Computed values

| Compound | Symmetry | Functional | Result |
|---|---|---|---|
| Al2Rh6B | Fm-3m | r²SCAN | unscreened plasma energy of free electrons 5.03 eV; lowest plasmon 16.51 eV; plasmonic quality −ε1/ε2 at 633 nm 0.04; sunlight absorbed by an opaque piece 35 %; daylight through a 10 nm film 16 %; mean interband ε2 from 800 to 2500 nm 41 |
| AlNb4Ti | P2_1/m | r²SCAN | unscreened plasma energy of free electrons 3.58 eV; least unscreened plasma energy over polarisations 3.40 eV; lowest plasmon 19.59 eV; plasmonic quality −ε1/ε2 at 633 nm 0.34; sunlight absorbed by an opaque piece 35 %; daylight through a 10 nm film 22 % |
| WB2 | R-3m | r²SCAN | unscreened plasma energy of free electrons 6.80 eV; least unscreened plasma energy over polarisations 6.14 eV; plasmonic quality −ε1/ε2 at 633 nm 0.19; sunlight absorbed by an opaque piece 39 %; daylight through a 10 nm film 33 %; width of hyperbolic range 0.00 eV |
| GaZnPdNi | P4mm | r²SCAN | unscreened plasma energy of free electrons 6.75 eV; lowest plasmon 13.47 eV; plasmonic quality −ε1/ε2 at 633 nm 0.51; sunlight absorbed by an opaque piece 35 %; daylight through a 10 nm film 44 %; width of hyperbolic range 0.00 eV |